DFT results

Q: What does DFT (r2SCAN) give for a LaOs2/Si(100) Schottky junction?
A: The interface energy is -0.44 J/m².

Q: What does DFT (r2SCAN) give for TiH2 on AlN(10-10)?
A: The interface energy is 1.90 J/m².

Q: What does DFT (r2SCAN) give for a Rh2Ge/β-Ga2O3(001) Schottky junction?
A: The interface energy is 1.76 J/m².

Q: What does DFT (r2SCAN) give for a Gd5Si3/ZnO(000-1) Schottky junction?
A: The interface energy is -3.88 J/m².